DFT results

r2SCAN+rVV10 run on Tl₂NaSbBr₆ (#14) finished: zz component of the Sb electric-field-gradient tensor in its principal axis system = -0.94 ×10²¹ V/m², EFG asymmetry (Sb) = 0.37, magnitude of CQ(Sb) = 12.3 MHz, highest ν_NQR(Sb) = 3.59 MHz
r2SCAN+D4 run on BiLi₄Cs₂Sb (#25) (remark: doubtful) finished: εs = 10.6
DFT (r2SCAN) run on TiAg₃S₄ (#121) finished: plasma energy = 1.60 eV, root mean square (RMS) electron velocity on the Fermi surface = 1.72 ×10⁵ m/s, ρλ = 34.6 ×10⁻¹⁶ Ω m², smallest principal plasma frequency = 1.07 eV, maximum Drude plasma frequency = 1.80 eV, resistivity–mean free path product along the best axis = 27.8 ×10⁻¹⁶ Ω m²
hybrid DFT (HSE06) run on SrScAg2 (P4/mmm) finished: average vF = 4.905 10⁵ m/s